At the an independent-particle absorption spectrum (r2SCAN+rVV10, shifted to HSE06's gap) level, AlInSe3 [P6_1] shows a computed absorption onset relative to the band gap of 0.19 eV, a double refraction for 589 nm light of 0.029 and an index of refraction at 589 nm of 2.71.
According to an independent-particle absorption spectrum (r2SCAN, shifted to HSE06's gap), W2Ba3O9 [C2/c] (gap: HSE06, wavelength: 589, thickness: 500) has a computed absorption onset relative to the band gap of 0.11 eV, an index of refraction at 589 nm of 2.16 and a double refraction for 589 nm light of 0.106.